Computed values

HSE06 predicts that BiNi2GaO6 in R3 has a calculated lowest direct bandgap of 2.24 eV, a mass density of 7.55 g/cm^3 and a signed distance to the hull of all other phases (positive above) of 66 meV/atom.
HSE06 predicts that K2NaN3H6 in P4_2/m has a calculated lowest direct bandgap of 3.60 eV and a bandgap calculated with spin–orbit coupling (SOC) of 3.52 eV.
HSE06 gives CsGeAt3 in R3m a calculated lowest direct bandgap of 0.85 eV, a bandgap calculated with spin–orbit coupling (SOC) of 0.32 eV and a calculated smallest same-k valence-to-conduction gap with SOC of 0.33 eV.
HSE06 predicts that CoCuSr2N2 in Pmmm has a calculated lowest direct bandgap of 0.89 eV.
HSE06 predicts that C17H16Br2N2 in P2_1 has a calculated lowest direct bandgap of 4.31 eV and a bandgap calculated with spin–orbit coupling (SOC) of 4.30 eV.
HSE06 predicts that KInS2O8 in C2/m has a calculated lowest direct bandgap of 6.16 eV and a bandgap calculated with spin–orbit coupling (SOC) of 6.01 eV.
r2SCAN predicts that Ca3Al2P4 in C2/c has a calculated lowest direct bandgap of 1.56 eV.
r2SCAN predicts that AgNaSiF6 in P2_12_12_1 has a calculated lowest direct bandgap of 3.62 eV.
r2SCAN gives LaIn3O6 in Ia-3 a calculated lowest direct bandgap of 1.84 eV.
HSE06 predicts that FeNaO2 in P4_12_12 has a calculated lowest direct bandgap of 4.64 eV.
HSE06 predicts that C14H14N2O4Zn in P-1 has a calculated lowest direct bandgap of 3.80 eV and a bandgap calculated with spin–orbit coupling (SOC) of 3.75 eV.
HSE06 predicts that TmErO2Se in P2_1/m (remark: 4f levels left out) has a calculated lowest direct bandgap of 3.83 eV.
r2SCAN+rVV10 gives Ga2TlRbCl8 in R-3 a calculated lowest direct bandgap of 5.31 eV and a bandgap calculated with spin–orbit coupling (SOC) of 4.99 eV.
HSE06 predicts that tetragonal spinel Zn2GeO4 has a calculated lowest direct bandgap of 3.76 eV and a bandgap calculated with spin–orbit coupling (SOC) of 3.74 eV. When Zn2GeO4 (R-3) is measured, the band gap is 4.68 eV.
HSE06 predicts that SnCsBrF2 in Cm has a calculated lowest direct bandgap of 4.90 eV, a bandgap calculated with spin–orbit coupling (SOC) of 4.32 eV and a calculated smallest same-k valence-to-conduction gap with SOC of 4.84 eV.
HSEsol gives antifluorite Na2O a calculated lowest direct bandgap of 3.53 eV.
r2SCAN predicts that Rh2MgCaO5 in Pmc2_1 has a calculated lowest direct bandgap of 1.18 eV.
r2SCAN gives CsEu(CO3)2 in C2/c a calculated lowest direct bandgap of 0.41 eV.
HSE06 predicts that Np2MnCuO8 in Cmmm has a calculated lowest direct bandgap of 0.90 eV.
HSE06 predicts that Al2Ag2Se3S in C2 has a calculated lowest direct bandgap of 2.49 eV, a bandgap calculated with spin–orbit coupling (SOC) of 2.45 eV, a mass density of 4.68 g/cm^3 and a signed distance to the hull of all other phases (positive above) of 4 meV/atom.
r2SCAN+rVV10 gives YTb2Cs3Te6 in C2/m (remark: 4f levels left out) a calculated lowest direct bandgap of 2.11 eV, a bandgap calculated with spin–orbit coupling (SOC) of 1.22 eV and a calculated smallest same-k valence-to-conduction gap with SOC of 1.98 eV.